Simulation summary

- Mg2Ni10As3P [C2]: MACE-MPA-0 (machine-learned potential) volume of the unit cell (32 atoms) 426.0 Å³
- Cr2TiO6 [P21]: r2SCAN+rVV10 cell volume (18 atoms) 176.9 Å³
- orthorhombic Pt2ScZn3 [Cmmm, orthorhombic]: PBEsol unit cell volume (Z = 2) 190.4 Å³, volume per atom 15.87 Å³
- orthorhombic AsH2Li4PSr2 [Amm2, orthorhombic]: TM volume of the conventional unit cell (20 atoms) 323.4 Å³, volume per atom 16.17 Å³